DFT results

| Crystal | Symmetry | Method | Result |
|---|---|---|---|
| LaLuSe3 | P21/m | DFT-PBE | conventional cell volume 301.5 Å³; number of formula units Z 2; volume per atom 30.15 Å³ |
| AgCuSe2 | P-4m2 | DFT-r2SCAN | conventional cell volume 91.00 Å³; number of formula units Z 1 |